Simulation summary

crystal, space group, theory, result
C21H15NO3, "P-1, No. 2", r2SCAN+rVV10, hole mass 13° off [10−1] 3.3 m₀; hole mass 26° off [101] 12 m₀; effective mass of holes at 5° to the b-axis 33 m₀
La2(CN2)NBr, Cmmm, DFT-r2SCAN, effective hole mass along the crystallographic c axis 0.73 m₀; hole mass along the b-axis 2.6 m₀; hole effective mass along the a axis 4.3 m₀
C16H26Co2O4P2, "P-1, No. 2", r2SCAN+rVV10, hole mass 2° off the a-axis 16 m₀; m_h* (3° from b*) 38 m₀
RbK2AmV2O8, "P-3m1, No. 164", DFT-r2SCAN, effective mass of holes in the a–b plane 4.4 m₀
CsGdZnTe3, "Cmcm, No. 63", r2SCAN+rVV10, hole effective mass along the a axis 0.21 m₀; effective hole mass along the crystallographic c axis 1.7 m₀; hole mass along the b-axis 2.5 m₀
Ag2CdSiO4, "I-4, No. 82", DFT-r2SCAN, effective mass of holes in the a–b plane 1.1 m₀; effective hole mass along the crystallographic c axis 2.7 m₀
NSe2, "P1, No. 1", r2SCAN+rVV10, hole mass along the b-axis 0.37 m₀; hole mass 17° off the a-axis 1.4 m₀; hole effective mass at 17° from the normal to the ab plane 3.8 m₀
Rb3Tl(SeO4)2, "P-3m1, No. 164", DFT-r2SCAN, effective mass of holes in the a–b plane 2.2 m₀; effective hole mass along the crystallographic c axis 7.4 m₀
CoTeO3 (cobalt tellurite), "Pnma, No. 62", r2SCAN+U, hole effective mass along the a axis 1.4 m₀; hole mass along the b-axis 3.0 m₀; effective hole mass along the crystallographic c axis 3.9 m₀
Fr3H2I, "P-3m1, No. 164", r2SCAN+rVV10, effective mass of holes in the a–b plane 1.1 m₀; effective hole mass along the crystallographic c axis 2.7 m₀